{"formula": "Zr4S7Se", "sg": "R3m", "xc": "PET-OMat-S (machine-learned potential)", "volume of the unit cell (hexagonal axes) [Å³]": 874.2, "number of formula units Z": 3}
{"formula": "InAl2Fe9", "sg": "P-3m1, #164", "xc": "PBEsol", "volume of the unit cell (Z = 1) [Å³]": 146.5}
{"formula": "Ti2FeH2", "sg": "I4/mmm", "xc": "HISS", "volume of the unit cell [Å³]": 91.68, "number of formula units Z": 2}
{"formula": "BaOCNI", "sg": "Pnma, #62", "xc": "r²SCAN", "volume of the unit cell (20 atoms) [Å³]": 477.0, "volume per atom [Å³]": 23.85}
{"formula": "WNbSSe3", "sg": "P3m1, #156", "xc": "BEEF-vdW", "volume of the unit cell [Å³]": 134.0, "number of atoms in the cell": 6}
{"formula": "AlMgPt6", "sg": "Fm-3m, #225", "xc": "HISS", "volume of the unit cell [Å³]": 469.1, "number of atoms in the cell": 32}
{"formula": "NiZnGe6N6", "sg": "Fm-3m", "xc": "PET-OMat-S (machine-learned potential)", "volume of the unit cell (56 atoms) [Å³]": 1788}
{"formula": "Ni2LuO4", "sg": "Fd-3m, #227", "xc": "r²SCAN", "volume of the unit cell (56 atoms) [Å³]": 626.6}
{"formula": "Cr8NbTaHf2", "sg": "P-4m2, #115", "xc": "PBEsol", "volume of the unit cell [Å³]": 166.5, "number of atoms in the cell": 12}
{"formula": "PtMg4", "sg": "Pbam, #55", "xc": "r²SCAN", "volume of the unit cell (10 atoms) [Å³]": 206.6}
{"formula": "LaRhBN", "sg": "P4/nmm", "xc": "r²SCAN", "volume of the unit cell [Å³]": 112.5, "number of atoms in the cell": 8}
{"formula": "Au5AgPtCd", "sg": "Immm, #71", "xc": "PBEsol", "volume of the unit cell [Å³]": 270.0, "number of formula units Z": 2}
{"formula": "Pb2SnSSe2", "sg": "Fmm2", "xc": "rev-vdW-DF2", "volume of the unit cell (24 atoms) [Å³]": 661.9}
{"formula": "B1 sodium fluoride", "xc": "r²SCAN", "volume of the unit cell [Å³]": 96.96, "number of formula units Z": 4}
{"formula": "Na5HF4", "sg": "C2/m, #12", "xc": "PET-OMAD-S+D3(BJ) (machine-learned potential)", "volume of the unit cell (Z = 2) [Å³]": 242.1}
{"formula": "GaCuPdRu", "sg": "Pmmm, #47", "xc": "PBEsol", "volume of the unit cell (4 atoms) [Å³]": 52.69, "volume per atom [Å³]": 13.17}
{"formula": "GaScTeS2", "sg": "P-3m1, #164", "xc": "HSE06+D3", "volume of the unit cell [Å³]": 240.3, "number of formula units Z": 2}
{"formula": "Zr2N", "sg": "P-3m1, #164", "xc": "r²SCAN+SOC", "volume of the unit cell [Å³]": 49.25, "number of atoms in the cell": 3, "volume per atom [Å³]": 16.42}
{"formula": "Ge3Sc2Se3Te3", "sg": "R3m", "xc": "r²SCAN+rVV10", "volume of the unit cell (hexagonal axes, Z = 3) [Å³]": 870.6, "volume per atom [Å³]": 26.38}
{"formula": "InScS2", "sg": "P6_3/mmc, #194", "xc": "PET-OMAD-S (machine-learned potential)", "volume of the unit cell [Å³]": 171.5, "number of formula units Z": 2, "volume per atom [Å³]": 21.44}
{"formula": "Al3Ir2Y3", "sg": "Pnma, #62", "xc": "r²SCAN", "volume of the unit cell [Å³]": 674.2, "number of formula units Z": 4}
{"formula": "TaVC2", "sg": "R-3m, #166", "xc": "SevenNet-0 (machine-learned potential)", "volume of the unit cell (hexagonal axes) [Å³]": 122.2, "number of atoms in the cell": 12}
{"formula": "B2S3 (boron sulfide)", "sg": "R-3c, #167", "xc": "vdW-DF", "volume of the unit cell (hexagonal axes, Z = 6) [Å³]": 590.5}
{"formula": "SnHg2GeP4", "sg": "I-4, #82", "xc": "PBEsol", "volume of the unit cell [Å³]": 377.5, "number of atoms in the cell": 16, "volume per atom [Å³]": 23.59}